Computed values

[r2SCAN+D4] GST (P3m1): magnetic moment per formula unit = 0.00 μB
[DFT-LDA] Ni1 Ru5 Ta2 Ti2 (P4mm) (remark: doubtful: the smearing may have much effect on the result): magnetic moment per formula unit = 0.00 μB
[DFT (PBEsol)] Co1 Fe1 Ni3 Pd3 (P-4m2) (remark: another spin order may be lower): magnetic moment per formula unit = 7.99 μB
[optB86b-vdW] Cs1 Pt2 S3 (R-3m): magnetic moment = 0.00 μB/formula unit
[HSE06+D3] Ga1 H2 O4 Tl1 (P21/m): magnetic moment per formula unit = 0.00 μB
[DFT (PBEsol)] As4 Ca1 Co4 La1 (P4/mmm): magnetic moment per formula unit = 2.74 μB
[r2SCAN meta-GGA] Ge2 O1 Sr4 (P21/m): net magnetic moment = 0.00 μB per formula unit
[r2SCANh] Be1 Ru1 S2 (P3m1): total spin moment = 0.00 μB per formula unit
[rev-vdW-DF2] Co1 Mg3 Ni2 Pt6 (C2/m) (remark: another spin order may be lower): total magnetic moment per formula unit = 3.63 μB
[r2SCAN+rVV10] Mn3 Pd7 (Cmmm) (remark: the magnetic order is undecided): magnetic moment per formula unit = 4.75 μB
[HSE06 hybrid DFT] S7 Se1 Sn3 V1 (P3m1) (remark: another spin order may be lower): net moment = 1.00 μB/formula unit
[r2SCAN meta-GGA] Mn2 P3 Ru1 (Pnma): total magnetization = 0.00 μB per formula unit
[r2SCAN meta-GGA] CrNbO4 (Cmmm) (remark: other calculations of this phase find no net moment): total spin moment = 3.0 μB per formula unit
[r2SCAN+U] Cu2 Ni1 O4 (C2/c): total spin moment per formula unit = 0.00 μB
[BLYP] Fe3 Mn1 (P4/mmm) (remark: other calculations of this phase find no net moment): total spin moment = 7.20 μB/formula unit
[DFT-LDA] Ba2MnVO6 (Pmm2) (remark: another spin order may be lower): total magnetic moment per formula unit = 3.38 μB
[LAK] Ag1 Co2 Ga2 (P-3m1) (remark: another spin order may be lower): net magnetic moment = 3.09 μB per formula unit
[r2SCAN meta-GGA] In1 Sc1 Se2 (R-3m): total spin moment per formula unit = 0.00 μB
[DFT-LDA] MnFeAl2Sn2 (P-4m2) (remark: another spin order may be lower): total magnetic moment = 2.15 μB per formula unit
[r2SCAN meta-GGA] Cu1 Li1 P1 (P4/nmm): net moment = 0.00 μB/formula unit
[DFT (PBE)] C1 N2 V1 Zr2 (I4mm) (remark: another spin order may be lower): magnetic moment per formula unit = 1.20 μB
[r2SCAN meta-GGA] VRhPt (Cmcm): magnetic moment per formula unit = 0.00 μB
[r2SCAN meta-GGA] SrRuO4 (Pbcm): magnetic moment = 0.00 μB per formula unit
[vdW-DF-cx] As2 Sn2 Te5 (P-3m1): magnetic moment = 0.00 μB per formula unit
[r2SCAN meta-GGA] O6 Rh3 Sc1 (Cmmm): total spin moment per formula unit = 0.00 μB
[DFT (PBEsol)] Co1 Ge1 Sm1 (P4/nmm) (remark: other calculations of this phase find no net moment): magnetic moment = 6.10 μB/formula unit
[optB86b-vdW] C1 Cl6 N1 Sb1 (I4): net moment per formula unit = 0.00 μB
[r2SCAN meta-GGA] Ba2ScUO6 (Fm-3m) (remark: the magnetic order is undecided): total spin moment per formula unit = 1.0 μB
[r2SCAN meta-GGA] Ca1 Rb1 Sb1 (P4/nmm): total spin moment = 0.00 μB per formula unit
[HSE06+D3] Cd1 Hg4 S5 (P3m1): net magnetic moment = 0.00 μB/formula unit
[r2SCAN meta-GGA] N2 Sn1 Ti3 (P63/mmc): magnetic moment = 0.00 μB per formula unit
[r2SCAN meta-GGA] Al3SbBr6 (P21): magnetic moment = 0.00 μB/formula unit